First-principles data

CoTeS in P3m1, sheet, 2 layers by r²SCAN+rVV10 -> energy of cleavage 0.63 J m⁻²
SnHgCu2SeS3 in Cm by r²SCAN + SOC (remark: The undoped crystal's own electrons and holes change the coefficient by 10 μV/K or more up to 10¹⁹ per cm³ at 300 K, up to 10²⁰ at 600 K and up to 10²⁰ at 900 K, and the second set's often at heavier doping and lower temperature too. Those values, of which some even have their sign reversed, hang on the gap, and on giving electrons and holes the same relaxation time. r2SCAN usually makes a gap too narrow. HSE06 gives these bands a gap of 0.62 eV) -> intrinsic carrier conc. (T = 300 K) 1.7e+18 cm^-3, intrinsic carrier conc. (T = 600 K) 8.7e+18 cm^-3, intrinsic carrier conc. (T = 900 K) 2.3e+19 cm^-3